Computed values

With r2SCAN+rVV10, we obtain for AlGeSe (space group R-3m) a layer thickness between outermost atomic planes of 7.93 angstrom, a relaxation strain of the exfoliated layer of 0.0 %, a d$_{interlayer}$ (bulk) of 11.26 angstrom and a shortest distance between atoms in adjacent layers of 4.01 angstrom.
Calculations on BaRuSi (space group Cmcm) with r2SCAN+rVV10 yield a layer thickness between outermost atomic planes of 5.14 angstrom, a d$_{interlayer}$ (bulk) of 9.54 angstrom and a shortest distance between atoms in adjacent layers of 4.77 angstrom.